{"formula": "Sr3Al2N4", "sg": "C2/c", "xc": "r²SCAN", "mean polar LO phonon energy [meV]": 56}
{"formula": "LaCuSe2", "sg": "P2_1/c", "xc": "r²SCAN", "mean polar LO phonon energy [meV]": 22}
{"formula": "cadmium phosphorus triselenide (Cd2P2Se6)", "sg": "R-3", "xc": "r²SCAN+rVV10 and r²SCAN", "mean polar LO phonon energy [meV]": 19}
{"formula": "Ag2Zn2TeO6", "sg": "C2/m", "xc": "r²SCAN", "mean polar LO phonon energy [meV]": 55}
{"formula": "Sr2CdUO6", "sg": "P2_1/c", "xc": "r²SCAN", "mean polar LO phonon energy [meV]": 53}
{"formula": "CdZnS2", "sg": "P-4m2", "xc": "r²SCAN", "mean polar LO phonon energy [meV]": 38}
{"formula": "Zn3GaAlSe6", "sg": "R3", "xc": "r²SCAN", "mean polar LO phonon energy [meV]": 29}
{"formula": "LaYCu2O2Se2", "sg": "P4mm", "xc": "r²SCAN", "mean polar LO phonon energy [meV]": 36}
{"formula": "BiInAl2S6", "sg": "C2/c", "xc": "r²SCAN", "mean polar LO phonon energy [meV]": 33}
{"formula": "HfZr3Se8", "sg": "R-3m", "xc": "r²SCAN+rVV10 and r²SCAN", "mean polar LO phonon energy [meV]": 26}
{"formula": "RbPrSe2", "sg": "R-3m", "xc": "r²SCAN+rVV10 and r²SCAN", "mean polar LO phonon energy [meV]": 23}
{"formula": "bismuth selenide bromide (BiSeBr)", "sg": "Pnma", "xc": "r²SCAN+rVV10 and r²SCAN", "mean polar LO phonon energy [meV]": 16}
{"formula": "LiZnP", "sg": "F-43m", "xc": "r²SCAN", "mean polar LO phonon energy [meV]": 45}
{"formula": "TbH2Br", "sg": "R-3m", "xc": "r²SCAN+rVV10 and r²SCAN", "mean polar LO phonon energy [meV]": 81}
{"formula": "InZr2(PO4)3", "sg": "R-3c", "xc": "r²SCAN", "mean polar LO phonon energy [meV]": 45}
{"formula": "MgCdSe2", "sg": "P3m1", "xc": "r²SCAN+rVV10 and r²SCAN", "mean polar LO phonon energy [meV]": 31}